Simulation summary

Calculations on chalcopyrite lithium gallium telluride with r2SCAN + SOC yield a ratio of electrical conductivity to relaxation time at 900 K without doping of 9.1e-05 ×10¹⁸ per Ω m s. Calculations on rhombohedral antimony telluride with HSE06 + SOC yield a σ$_{a}$/τ (undoped, 600 K) of 1.4 ×10¹⁸ per Ω m s, a σ$_{a}$/τ (undoped, 900 K) of 4.1 ×10¹⁸ per Ω m s, a relaxation-time-normalized electrical conductivity of the undoped crystal parallel to the c axis at 600 K of 0.27 ×10¹⁸ per Ω m s and a relaxation-time-normalized electrical conductivity of the undoped crystal parallel to the c axis at 900 K of 1.1 ×10¹⁸ per Ω m s. Calculations on Ba$_{2}$Cu$_{3}$P$_{4}$ (Ibam) with r2SCAN + SOC (remark: The undoped crystal's own electrons and holes change the coefficient by 10 μV/K or more up to 10²¹ per cm³ at 300 K, up to 10²¹ at 600 K and up to 10²¹ at 900 K, and the second set's often at heavier doping and lower temperature too. Those values, of which some even have their sign reversed, hang on the overlap, and on giving electrons and holes the same relaxation time. r2SCAN can close a real gap. HSE06 gives these bands no gap) yield a σ$_{a}$/τ (undoped, 300 K) of 230 ×10¹⁸ per Ω m s, a σ$_{a}$/τ (undoped, 600 K) of 220 ×10¹⁸ per Ω m s, a σ$_{a}$/τ (undoped, 900 K) of 200 ×10¹⁸ per Ω m s, an intrinsic electrical conductivity in the b direction divided by the relaxation time at room temperature of 110 ×10¹⁸ per Ω m s, an intrinsic electrical conductivity in the b direction divided by the relaxation time at 600 K of 100 ×10¹⁸ per Ω m s and an intrinsic electrical conductivity in the b direction divided by the relaxation time at 900 K of 100 ×10¹⁸ per Ω m s. Calculations on In5As3S3 (Pmm2) with r2SCAN + SOC (remark: The undoped crystal's own electrons and holes change the coefficient by 10 μV/K or more up to 10¹⁸ per cm³ at 900 K, and the second set's often at heavier doping and lower temperature too. Those values hang on the gap, and on giving electrons and holes the same relaxation time. r2SCAN usually makes a gap too narrow. HSE06 gives these bands a gap of 0.98 eV) yield a σ$_{a}$/τ (undoped, 600 K) of 0.0093 ×10¹⁸ per Ω m s, a σ$_{a}$/τ (undoped, 900 K) of 0.13 ×10¹⁸ per Ω m s, an intrinsic electrical conductivity in the b direction divided by the relaxation time at 600 K of 0.0035 ×10¹⁸ per Ω m s, an intrinsic electrical conductivity in the b direction divided by the relaxation time at 900 K of 0.052 ×10¹⁸ per Ω m s, a relaxation-time-normalized electrical conductivity of the undoped crystal parallel to the c axis at 600 K of 0.0045 ×10¹⁸ per Ω m s and a relaxation-time-normalized electrical conductivity of the undoped crystal parallel to the c axis at 900 K of 0.067 ×10¹⁸ per Ω m s.